First-principles data

1. C14H19NO3 [P21]: r2SCAN+rVV10 electron mass (along b) 9.9 m_e, electron mass (at 2° from a) 41 m_e
2. TlAgMgCdSe₄ (100) [Pc, No. 7]: r²SCAN surface energy 0.33 J/m²